r2SCAN meta-GGA run on orthorhombic Sr2Ga5Sn intermetallic [Cmcm, #63] finished: per-atom electron population of the occupied Ga(4s) states = 1.1, barycentre of the filled part of the Ga 4s band referenced to the Fermi energy = -6.65 eV, per-atom electron population of the occupied Ga(4p) states = 2.3, barycentre of the filled part of the Ga 4p band referenced to the Fermi energy = -3.25 eV, per-atom electron population of the occupied Sn(5s) states = 1.4, barycentre of the filled part of the Sn 5s band referenced to the Fermi energy = -7.69 eV
r2SCAN meta-GGA run on tetragonal Nb2WMn intermetallic [P4/mmm, #123] finished: per-atom electron population of the occupied Nb(4d) states = 4.3, barycentre of the filled part of the Nb 4d band referenced to the Fermi energy = -2.28 eV, per-atom electron population of the occupied W(5d) states = 5.0, barycentre of the filled part of the W 5d band referenced to the Fermi energy = -2.23 eV, per-atom electron population of the occupied Mn(3d) states = 5.7, barycentre of the filled part of the Mn 3d band referenced to the Fermi energy = -2.20 eV
r2SCAN meta-GGA run on monoclinic In1 Na4 O6 Sb1 [C2, #5] finished: per-atom electron population of the occupied Sb(5p) states = 1.1, Sb 5p-band center vs. VBM (occupied states) = -3.64 eV, per-atom electron population of the occupied O(2p) states = 5.1, O 2p-band center vs. VBM (occupied states) = -1.50 eV
r2SCAN meta-GGA run on tetragonal yttrium platinum gallium germanide (Y2Pt4GaGe3) [P-4m2, #115] finished: per-atom electron population of the occupied Y(4d) states = 2.0, barycentre of the filled part of the Y 4d band referenced to the Fermi energy = -2.77 eV, per-atom electron population of the occupied Pt(5d) states = 9.0, barycentre of the filled part of the Pt 5d band referenced to the Fermi energy = -4.08 eV, per-atom electron population of the occupied Ga(4s) states = 1.1, barycentre of the filled part of the Ga 4s band referenced to the Fermi energy = -7.24 eV
r2SCAN+U+rVV10 run on nchwaningite (Mn2SiO3(OH)2·H2O) finished: per-atom electron population of the occupied O(2p) states = 5.2, O 2p-band center vs. VBM (occupied states) = -4.78 eV
r2SCAN meta-GGA run on rhombohedral Ba6Pd2PtAu intermetallic [R3, #146] finished: per-atom electron population of the occupied Ba(5p) states = 6.0, barycentre of the filled part of the Ba 5p band referenced to the Fermi energy = -14.13 eV, per-atom electron population of the occupied Pd(4d) states = 9.7, barycentre of the filled part of the Pd 4d band referenced to the Fermi energy = -2.64 eV, per-atom electron population of the occupied Pt(5d) states = 9.5, barycentre of the filled part of the Pt 5d band referenced to the Fermi energy = -2.88 eV
r2SCAN meta-GGA run on Na3AgSn2O6 [C2/m] finished: per-atom electron population of the occupied O(2p) states = 5.1, O 2p-band center vs. VBM (occupied states) = -3.03 eV
r2SCAN+rVV10 run on rhombohedral Ca2NiZn intermetallic [R3m, #160] finished: per-atom electron population of the occupied Ni(3d) states = 9.2, barycentre of the filled part of the Ni 3d band referenced to the Fermi energy = -1.61 eV, per-atom electron population of the occupied Zn(3d) states = 10, barycentre of the filled part of the Zn 3d band referenced to the Fermi energy = -7.42 eV
r2SCAN meta-GGA run on monoclinic Au6ZnGa2 intermetallic [C2/m, #12] finished: per-atom electron population of the occupied Ga(4p) states = 2.3, barycentre of the filled part of the Ga 4p band referenced to the Fermi energy = -4.19 eV
r2SCAN+rVV10 run on monoclinic I7 Nb3 S1 [P2_1/c, #14] finished: per-atom electron population of the occupied Nb(4d) states = 4.1, Nb 4d-band center vs. VBM (occupied states) = -2.48 eV, per-atom electron population of the occupied S(3p) states = 4.3, S 3p-band center vs. VBM (occupied states) = -3.60 eV, per-atom electron population of the occupied I(5p) states = 5.2, I 5p-band center vs. VBM (occupied states) = -2.77 eV
r2SCAN meta-GGA run on cubic Ti6IrBi intermetallic [Pm-3, #200] finished: per-atom electron population of the occupied Ti(3d) states = 3.0, barycentre of the filled part of the Ti 3d band referenced to the Fermi energy = -1.29 eV, per-atom electron population of the occupied Ir(5d) states = 7.9, barycentre of the filled part of the Ir 5d band referenced to the Fermi energy = -2.99 eV, per-atom electron population of the occupied Bi(6s) states = 1.6, barycentre of the filled part of the Bi 6s band referenced to the Fermi energy = -12.29 eV
r2SCAN meta-GGA run on AuSb2Se [C2/m] finished: per-atom electron population of the occupied Se(4p) states = 4.3, barycentre of the filled part of the Se 4p band referenced to the Fermi energy = -3.47 eV
r2SCAN meta-GGA run on cubic MgIrPdSn intermetallic [F-43m, #216] finished: per-atom electron population of the occupied Ir(5d) states = 8.5, barycentre of the filled part of the Ir 5d band referenced to the Fermi energy = -2.74 eV, per-atom electron population of the occupied Pd(4d) states = 9.5, barycentre of the filled part of the Pd 4d band referenced to the Fermi energy = -3.63 eV, per-atom electron population of the occupied Sn(5s) states = 1.4, barycentre of the filled part of the Sn 5s band referenced to the Fermi energy = -8.86 eV
r2SCAN+rVV10 run on triclinic C20H22N4O6S2 [P-1, #2] finished: per-atom electron population of the occupied C(2p) states = 2.8, C 2p-band center vs. VBM (occupied states) = -5.16 eV, per-atom electron population of the occupied H(1s) states = 0.6, H 1s-band center vs. VBM (occupied states) = -5.79 eV, per-atom electron population of the occupied O(2p) states = 4.7, O 2p-band center vs. VBM (occupied states) = -3.72 eV
r2SCAN meta-GGA run on hexagonal Cs2 Mo3 O12 Te1 [P6_3, #173] finished: per-atom electron population of the occupied Te(5p) states = 1.9, Te 5p-band center vs. VBM (occupied states) = -3.45 eV, per-atom electron population of the occupied O(2p) states = 4.8, O 2p-band center vs. VBM (occupied states) = -2.19 eV
r2SCAN meta-GGA run on orthorhombic Ti5Co6Ni intermetallic [Immm, #71] finished: per-atom electron population of the occupied Ti(3d) states = 3.0, barycentre of the filled part of the Ti 3d band referenced to the Fermi energy = -2.46 eV, per-atom electron population of the occupied Co(3d) states = 7.8, barycentre of the filled part of the Co 3d band referenced to the Fermi energy = -2.56 eV, per-atom electron population of the occupied Ni(3d) states = 8.7, barycentre of the filled part of the Ni 3d band referenced to the Fermi energy = -2.43 eV
r2SCAN+rVV10 run on C7H12Cl3NO4 [P-1] finished: per-atom electron population of the occupied C(2p) states = 2.6, C 2p-band center vs. VBM (occupied states) = -4.30 eV, per-atom electron population of the occupied H(1s) states = 0.6, H 1s-band center vs. VBM (occupied states) = -4.89 eV, per-atom electron population of the occupied O(2p) states = 4.7, O 2p-band center vs. VBM (occupied states) = -2.92 eV
r2SCAN+U run on monoclinic As1 Cr1 O5 Sr1 [C2/c, #15] finished: per-atom electron population of the occupied O(2p) states = 5.0, O 2p-band center vs. VBM (occupied states) = -4.30 eV
r2SCAN+rVV10 run on monoclinic thallium silver uranium telluride (Tl2Ag2UTe4) [C2/m, #12] finished: per-atom electron population of the occupied Tl(6s) states = 1.9, Tl 6s-band center vs. VBM (occupied states) = -5.05 eV, per-atom electron population of the occupied Tl(6p) states = 1.1, per-atom electron population of the occupied Ag(4d) states = 9.9, Ag 4d-band center vs. VBM (occupied states) = -4.30 eV, per-atom electron population of the occupied U(6d) states = 2.5
r2SCAN meta-GGA run on rhombohedral BaPt2Au intermetallic [R-3m, #166] finished: per-atom electron population of the occupied Ba(5p) states = 6.0, barycentre of the filled part of the Ba 5p band referenced to the Fermi energy = -13.82 eV, per-atom electron population of the occupied Pt(5d) states = 9.2, barycentre of the filled part of the Pt 5d band referenced to the Fermi energy = -2.89 eV, per-atom electron population of the occupied Au(5d) states = 9.7, barycentre of the filled part of the Au 5d band referenced to the Fermi energy = -4.59 eV
r2SCAN meta-GGA run on tetragonal calcium platinum gallium silicide (Ca2Pt3GaSi4) [P-4m2, #115] finished: per-atom electron population of the occupied Pt(5d) states = 9.0, barycentre of the filled part of the Pt 5d band referenced to the Fermi energy = -4.37 eV, per-atom electron population of the occupied Ga(4s) states = 1.1, barycentre of the filled part of the Ga 4s band referenced to the Fermi energy = -7.50 eV, per-atom electron population of the occupied Ga(4p) states = 2.4, barycentre of the filled part of the Ga 4p band referenced to the Fermi energy = -4.56 eV
r2SCAN meta-GGA run on trigonal Ag1 I1 Mn1 O6 [P312, #149] finished: per-atom electron population of the occupied Ag(4d) states = 9.8, Ag 4d-band center vs. VBM (occupied states) = -1.32 eV, per-atom electron population of the occupied Mn(3d) states = 4.8, Mn 3d-band center vs. VBM (occupied states) = -4.08 eV, per-atom electron population of the occupied I(5p) states = 1.5, I 5p-band center vs. VBM (occupied states) = -7.68 eV
r2SCAN meta-GGA run on cubic TiAu2Zn intermetallic [Fm-3m, #225] finished: per-atom electron population of the occupied Ti(3d) states = 3.1, barycentre of the filled part of the Ti 3d band referenced to the Fermi energy = -2.08 eV, per-atom electron population of the occupied Au(5d) states = 9.6, barycentre of the filled part of the Au 5d band referenced to the Fermi energy = -5.21 eV, per-atom electron population of the occupied Zn(3d) states = 10, barycentre of the filled part of the Zn 3d band referenced to the Fermi energy = -7.67 eV
r2SCAN meta-GGA run on monoclinic gold gallium germanide (Au6GaGe2) [C2/m, #12] finished: per-atom electron population of the occupied Ge(4s) states = 1.7, barycentre of the filled part of the Ge 4s band referenced to the Fermi energy = -8.37 eV, per-atom electron population of the occupied Ge(4p) states = 2.7, barycentre of the filled part of the Ge 4p band referenced to the Fermi energy = -3.88 eV
r2SCAN meta-GGA run on AgCd2AlO4 [I-42m] finished: per-atom electron population of the occupied O(2p) states = 5.3, O 2p-band center vs. VBM (occupied states) = -2.88 eV
r2SCAN meta-GGA run on rhombohedral Ta2FeCo3 intermetallic [R-3m, #166] finished: per-atom electron population of the occupied Ta(5d) states = 4.2, barycentre of the filled part of the Ta 5d band referenced to the Fermi energy = -2.47 eV, per-atom electron population of the occupied Fe(3d) states = 6.7, barycentre of the filled part of the Fe 3d band referenced to the Fermi energy = -3.08 eV, per-atom electron population of the occupied Co(3d) states = 7.7, barycentre of the filled part of the Co 3d band referenced to the Fermi energy = -2.78 eV
r2SCAN+rVV10 run on tetragonal barium titanium antimonide (Ba4TiSb4) [P4_2/nmc, #137] finished: per-atom electron population of the occupied Sb(5p) states = 4.6, Sb 5p-band center vs. VBM (occupied states) = -1.23 eV
r2SCAN meta-GGA run on rhombohedral rubidium indium tin oxide (Rb3In3SnO8) [R-3m, #166] finished: per-atom electron population of the occupied Sn(5s) states = 0.7, Sn 5s-band center vs. VBM (occupied states) = -5.49 eV, per-atom electron population of the occupied Sn(5p) states = 0.9, Sn 5p-band center vs. VBM (occupied states) = -2.90 eV, per-atom electron population of the occupied O(2p) states = 5.0, O 2p-band center vs. VBM (occupied states) = -1.49 eV
r2SCAN meta-GGA run on tetragonal Pu2Rh2In intermetallic [P4/mbm, #127] finished: per-atom electron population of the occupied In(5s) states = 1.0, barycentre of the filled part of the In 5s band referenced to the Fermi energy = -5.76 eV, per-atom electron population of the occupied In(5p) states = 1.7, barycentre of the filled part of the In 5p band referenced to the Fermi energy = -2.39 eV
r2SCAN meta-GGA run on orthorhombic thulium iron germanide (Tm3Fe2Ge3) [Cmcm, #63] finished: per-atom electron population of the occupied Tm(5d) states = 2.2, barycentre of the filled part of the Tm 5d band referenced to the Fermi energy = -2.50 eV, per-atom electron population of the occupied Fe(3d) states = 6.7, barycentre of the filled part of the Fe 3d band referenced to the Fermi energy = -2.58 eV, per-atom electron population of the occupied Ge(4s) states = 1.3, barycentre of the filled part of the Ge 4s band referenced to the Fermi energy = -9.06 eV
r2SCAN+U run on Ce3PuO4Cl4 [P4mm] finished: per-atom electron population of the occupied Pu(5f) states = 5.2, Pu 5f-band center vs. VBM (occupied states) = -1.32 eV, per-atom electron population of the occupied O(2p) states = 4.7, O 2p-band center vs. VBM (occupied states) = -4.04 eV, per-atom electron population of the occupied Cl(3p) states = 5.4, Cl 3p-band center vs. VBM (occupied states) = -4.62 eV
r2SCAN meta-GGA run on monoclinic neodymium rhodium germanide (Nd4Rh4Ge3) [C2/c, #15] finished: per-atom electron population of the occupied Nd(5d) states = 2.1, barycentre of the filled part of the Nd 5d band referenced to the Fermi energy = -2.47 eV, per-atom electron population of the occupied Rh(4d) states = 8.4, barycentre of the filled part of the Rh 4d band referenced to the Fermi energy = -2.55 eV, per-atom electron population of the occupied Ge(4s) states = 1.3, barycentre of the filled part of the Ge 4s band referenced to the Fermi energy = -9.10 eV